DFT results

Nd2Fe12P7 [P-6] was studied in r2SCAN meta-GGA, where its net magnetisation without the 4f contribution equals 0.00 μB per formula unit.

PrCoSb3 [Pbcm] was studied in r2SCAN meta-GGA, where its net magnetisation without the 4f contribution equals 0.00 μB per formula unit.

NdScNpO6 [P-31c] was studied in r2SCAN meta-GGA, where its net magnetisation without the 4f contribution equals 1 μB per formula unit and its μ₀M (excl. 4f moments) equals 0.089 T.

Within r2SCAN meta-GGA, LiPr2IrO6 [P21/c] is found to have a net magnetisation without the 4f contribution of 0.00 μB per formula unit.

Within r2SCAN meta-GGA, C15 PrFe2 is found to have a net magnetisation without the 4f contribution of 4.07 μB per formula unit, a μ₀M (excl. 4f moments) of 0.88 T and a percent spin polarization at the Fermi level excluding 4f moments of -70.

Within r2SCAN+U, huntite-type SmFe3(BO3)4 is found to have a net magnetisation without the 4f contribution of 0.00 μB per formula unit.

Pr2Ru2O7 [Fd-3m] was studied in r2SCAN meta-GGA, where its net magnetisation without the 4f contribution equals 0.00 μB per formula unit.